Simulation summary

* NbMoSi₂C₄ (P3m1), P3m1 configuration, 30% heteroatomic pairs: DFT-r2SCAN theoretical density 5.105 g/cm3, average nearest-neighbor distance ⟨dNN⟩ 1.939 angstrom, lattice parameter along the a axis 3.157 angstrom, c-axis length 22.10 angstrom
* Cu₂ZnGe₂ (P-3m1): DFT-r2SCAN theoretical density 6.80 g/cm3, atomization energy per atom 3.33 eV per atom, density of states at the Fermi level 0.227 per eV per atom
* glassy W₅₉Y₄₁: DFT-r2SCAN (remark: a learned potential made the glass) density (d) 10.613 g/cm3, mean coordination number (MCN) 12.307, average bond length 3.155 angstrom, formation energy 0.415 eV per atom
* IrTaO₄ (I4₁md): DFT-r2SCAN theoretical density 10.66 g/cm3, decomposition energy ΔEd (compound minus competing phases) 95 meV/atom, atomization energy per atom 6.47 eV per atom
* CsMg₆Ti₁₁Cd₃ZnB₃₀ (P31m): DFT-PBEsol theoretical density 4.12 g/cm3, decomposition energy ΔEd (compound minus competing phases) 59 meV/atom, density of states at the Fermi level 0.19 per eV per atom
* CuInTeS (I2₁2₁2₁): DFT-r2SCAN theoretical density 5.51 g/cm3, decomposition energy ΔEd (compound minus competing phases) 49 meV/atom, atomization energy per atom 3.33 eV per atom
* Hf₅Cd₄Al (P4/mmm): DFT-r2SCAN theoretical density 11.20 g/cm3, average nearest-neighbor distance ⟨dNN⟩ 2.998 angstrom, lattice parameter along the a axis 3.030 angstrom, c-axis length 22.11 angstrom, d_avg (Cd site to first-shell neighbours) 3.194 angstrom
* La₁₁In₆Ge₄ (I4/mmm): DFT-r2SCAN theoretical density 6.54 g/cm3
* Ti4MnAu3 (P4/mmm): DFT-r2SCAN theoretical density 10.89 g/cm3, average nearest-neighbor distance ⟨dNN⟩ 2.728 angstrom, lattice parameter along the a axis 2.995 angstrom, c-axis length 14.24 angstrom, Au-site bond length averaged over the 14 nearest neighbours 3.005 angstrom
* Ba2YTcO6 (Fm-3m): DFT-r2SCAN theoretical density 6.32 g/cm3, decomposition energy ΔEd (compound minus competing phases) -36 meV/atom, atomization energy per atom 6.04 eV per atom, density of states at the Fermi level 0.47 per eV per atom
* Ni₂V₂O₇ (C2/m): r2SCAN+rVV10 theoretical density 4.33 g/cm3, decomposition energy ΔEd (compound minus competing phases) 68 meV/atom, atomization energy per atom 5.66 eV per atom
* La₂CoTiS₅ (P4mm): r2SCAN+rVV10 theoretical density 4.62 g/cm3, decomposition energy ΔEd (compound minus competing phases) 240 meV/atom, atomization energy per atom 5.45 eV per atom, density of states at the Fermi level 0.38 per eV per atom
* ScTiCoPd5 (P4/mmm): DFT-r2SCAN theoretical density 9.56 g/cm3, decomposition energy ΔEd (compound minus competing phases) 32 meV/atom, atomization energy per atom 4.91 eV per atom, density of states at the Fermi level 0.32 per eV per atom
* HfTaW₃Re (R3m): DFT-r2SCAN theoretical density 17.39 g/cm3, decomposition energy ΔEd (compound minus competing phases) 126 meV/atom, atomization energy per atom 7.75 eV per atom, density of states at the Fermi level 0.56 per eV per atom
* Cs₃Sc₈Zr₃Se₁₆ (R3m): DFT-PBEsol theoretical density 5.12 g/cm3, decomposition energy ΔEd (compound minus competing phases) 43 meV/atom, density of states at the Fermi level 0.29 per eV per atom
* Lu₂O₂HF (R3m): DFT-HSE06 theoretical density 9.079 g/cm3, average nearest-neighbor distance ⟨dNN⟩ 2.252 angstrom, average bond length from H to its 10 closest atoms 2.492 angstrom, average bond length from F to its 10 closest atoms 2.506 angstrom